formula  space group  method  conventional cell volume [Å³]  number of formula units Z
beta-WO$_{3}$  Pbcn  r2SCAN+U  431.0  8